DFT results

Task: estimate the r²SCAN result for Y3Mg7 in C2/m.
Answer: E above hull 30 meV per atom, energy of cohesion 2.51 eV atom⁻¹, N(EF) 0.67 per eV per atom, γ_band 15.8 mJ/(mol K²) and mass density 2.83 g/cm^3